Simulation summary

Ba2CdWO6 (I4/m) was studied in DFT-r2SCAN, where its cell volume V equals 292.2 Å³, its number of formula units Z equals 2 and its volume per atom equals 14.61 Å³.
LaNiGe3 (Fmm2) was studied in DFT-PBEsol, where its cell volume equals 366.4 Å³ and its number of formula units Z equals 4.